Mg$_2$AlTi$_9$N$_{12}$ [P-3m1, no. 164]
functional: DFT (r2SCAN)
least plasma energy over polarisations: 5.13 eV
ratio of the second-greatest to the greatest of the three principal plasma energies: 1
share of sunlight that a flat surface absorbs: 43 %
transmittance of daylight through a film 10 nm thick: 75 %
plasmonic quality −ε1/ε2 at 633 nm: 0.53
reflectance at 633 nm: 37 %